CrAl2InS6 (space group C2/c) | r²SCAN shifted to the HSE06 gap | refractive index at 589 nm nearly normal to the bc plane 2.68 | n (λ = 589 nm, E at 4° to c) 2.73 | real part of the refractive index for E ∥ b at 589 nm 2.74
Sr2SnSe3 (space group C2/c) | r²SCAN+rVV10 shifted to the HSE06 gap | refractive index at 589 nm nearly normal to the bc plane 2.90 | n (λ = 589 nm, E at 3° to c) 2.91 | real part of the refractive index for E ∥ b at 589 nm 3.94